Computed values

Crystal	Symmetry	Case	Method	Maximum first-shell bond length around antimony [angstrom]	out-of-plane strain ε⊥ for the (001) orientation [%]
AsIn5Sb2SnTe	No. 1	biaxially strained by +2% in the (001) plane	r2SCAN	2.893	-1.784